r2SCAN gives Sc2O (P-3m1) a unit-cell volume (3 atoms) of 46.20 Å³ and a volume per atom of 15.40 Å³. PBE+D3(BJ) gives K4AsF (R-3m) a unit cell volume (hexagonal axes) of 527.1 Å³ and a number of formula units Z of 3. r2SCAN+rVV10 gives ScCr2As2 (P-3m1) a cell volume V (Z = 15) of 1297 Å³ and a volume per atom of 17.29 Å³. r2SCAN predicts that SrMo2O7 (C2/c) has a unit cell volume of 1146 Å³ and a number of atoms in the cell of 40. r2SCAN gives Mg2Y3 (P4/mmm) a unit cell volume of 289.5 Å³ and a number of formula units Z of 2. r2SCAN predicts that SnHfO3 (R3m) has a unit cell volume (hexagonal axes, Z = 3) of 215.6 Å³ and a volume per atom of 14.38 Å³. PBEsol predicts that ordered Sc0.4Ga0.4Al0.2N (R3m) has a unit cell volume (hexagonal axes, 30 atoms) of 297.6 Å³. r2SCAN gives Sr3Sc2O5S (P4/mmm) a unit cell volume (Z = 1) of 178.7 Å³.